formula; space group; functional; result
C14H9Cl2N; P-1; r2SCAN+rVV10 shifted to the HSE06 gap; "direct absorption onset at α = 1 μm⁻¹ 3.44 eV; calculated onset–gap separation (E_onset − E_gap) 0.11 eV; direct absorption onset at α = 10 μm⁻¹ 3.67 eV; direct-transition absorption coefficient α(589 nm) 0.00 per μm; limiting efficiency of a 0.5-micrometre-thick solar cell based on the direct absorption spectrum 1.4 %"
tin(110) [I4_1/amd] grown on tungsten disilicide (001) [I4/mmm], fit 3; -; r2SCAN+rVV10; "work of separation 1.92 J/m^2; closest atomic contact across the interface 2.58 Å; contact potential difference Φ(Sn) − Φ(WSi2) -0.0797 eV"